DFT results

orthorhombic Cs3KNa2Y2(O2)F10 (Immm, #71) was studied in r2SCAN+rVV10, where its net magnetic moment equals 0.00 μB/formula unit.

rhombohedral copper chromium telluride CuCrTe2 (R-3m, #166) was studied in r²SCAN (remark: another spin order may be lower), where its net magnetic moment equals 3.00 μB/formula unit.

Within r2SCAN+rVV10, trigonal potassium sodium oxide KNa5O3 (P3m1, #156) is found to have a net magnetic moment of 0.00 μB/formula unit.

Within r²SCAN, monoclinic nickel vanadium chromium oxide Ni2VCr3O8 (Cm, #8) (remark: another spin order may be lower) is found to have a net magnetic moment of 1.01 μB/formula unit.

Within r²SCAN, NaScV2O6 (Pmc21) (remark: the magnetic order is undecided) is found to have a net magnetic moment of 2.0 μB/formula unit.

orthorhombic RhO2H (Pnnm, #58) was studied in PBE+D3, where its net magnetic moment equals 0.00 μB/formula unit.

hexagonal Co-Zn-Ga-Sn compound Co6ZnGaSn4 (P6/mmm, #191) was studied in r²SCAN (remark: another spin order may be lower), where its net magnetic moment equals 7.21 μB/formula unit.

tetragonal KH2PO4 (I4cm, #108) was studied in r2SCAN+rVV10, where its net magnetic moment equals 0.00 μB/formula unit.

Within r²SCAN, orthorhombic Co-Ni-Pt compound Co5Ni3Pt2 (Amm2, #38) (remark: another spin order may be lower) is found to have a net magnetic moment of 12.42 μB/formula unit.

rhombohedral cobalt zinc telluride CoZnTe2 (R3m, #160) was studied in GGA-PBE (remark: another spin order may be lower), where its net magnetic moment equals 1.7 μB/formula unit.

Within r2SCAN+U, rhombohedral zinc cobalt iron oxide Zn2Co3FeO8 (R-3m, #166) is found to have a net magnetic moment of 0.00 μB/formula unit.

Within r2SCAN+rVV10, monoclinic rhodium telluride RhTe2 (C2/m, #12) is found to have a net magnetic moment of 0.00 μB/formula unit.

orthorhombic GeTe2 (Fdd2, #43) was studied in r2SCAN+rVV10, where its net magnetic moment equals 0.00 μB/formula unit.

orthorhombic cesium sodium cadmium telluride CsNaCdTe2 (Cccm, #66) was studied in r2SCAN+rVV10, where its net magnetic moment equals 0.00 μB/formula unit.

Within r2SCAN+U, rhombohedral W2O3(PO4)2 (R-3m, #166) is found to have a net magnetic moment of 0.00 μB/formula unit.

hexagonal tungsten cobalt germanide WCoGe (P-62m, #189) was studied in GGA-PBEsol (remark: another spin order may be lower), where its net magnetic moment equals 0.84 μB/formula unit.

Within LDA, tetragonal Hf2Ir2Co2InAl (P-4m2, #115) (remark: other calculations of this phase find no net moment) is found to have a net magnetic moment of 1.47 μB/formula unit.

Within r2SCANh, Ta2V4O9 (P-3c1) is found to have a net magnetic moment of 0.00 μB/formula unit.

VCo3Ga2 (Cmmm) was studied in mBEEF (remark: another spin order may be lower), where its net magnetic moment equals 2.16 μB/formula unit.

Within OFR2, trigonal hafnium titanium nitride Hf2TiN3 (P-3m1, #164) is found to have a net magnetic moment of 0.00 μB/formula unit.

Within r2SCAN+rVV10, orthorhombic PrTiO2N (P2_12_12_1, #19) (remark: 4f moments left out) is found to have a net magnetic moment of 0.00 μB/formula unit.

Within r2SCANh, PtZn2Si (I41/amd) is found to have a net magnetic moment of 0.00 μB/formula unit.

triclinic C6H6Cl6FeO9Ru2 (P-1, #2) was studied in r2SCAN+SOC, where its net magnetic moment equals 4.00 μB/formula unit.

orthorhombic holmium erbium iron boride HoErFeB6 (Pbam, #55) was studied in r2SCAN+rVV10 (remark: 4f moments left out), where its net magnetic moment equals 0.00 μB/formula unit.

Within GGA-PBEsol, tetragonal Gd-Co-In compound GdCoIn5 (P4/mmm, #123) (remark: other calculations of this phase find no net moment) is found to have a net magnetic moment of 6.90 μB/formula unit.

tetragonal Ba3Si4H2 (P4_2/mnm, #136) was studied in r²SCAN, where its net magnetic moment equals 0.00 μB/formula unit.

Within r²SCAN, tetragonal Co-Al compound Co3Al (I4/mmm, #139) (remark: another spin order may be lower) is found to have a net magnetic moment of 4.90 μB/formula unit.

orthorhombic zirconium molybdenum nitride ZrMoN2 (Pnma, #62) was studied in r²SCAN, where its net magnetic moment equals 0.00 μB/formula unit.

Within rSCAN, orthorhombic molybdenum iron germanide Mo3Fe3Ge2 (Pmmm, #47) (remark: another spin order may be lower) is found to have a net magnetic moment of 7.44 μB/formula unit.

orthorhombic cesium palladium fluoride CsPd2F5 (Imma, #74) was studied in r²SCAN, where its net magnetic moment equals 0.00 μB/formula unit.

orthorhombic Hf3SiN (Cmcm, #63) was studied in r²SCAN, where its net magnetic moment equals 0.00 μB/formula unit.

Within r²SCAN, cubic Li-Sr-Rh compound Li17Sr6Rh6 (Fm-3m, #225) is found to have a net magnetic moment of 0.00 μB/formula unit.